[r²SCAN] ordered Zr0.5Ti0.5O2 in P1 (remark: signs depend on the cell's orientation): Pockels coefficient (r31) = -0.84 pm/V, Pockels coefficient (r13) = -0.64 pm/V, Pockels coefficient (r61) = -0.62 pm/V, Pockels coefficient (r12) = -0.61 pm/V, Pockels coefficient (r41) = -0.46 pm/V, Pockels coefficient (r62) = 0.46 pm/V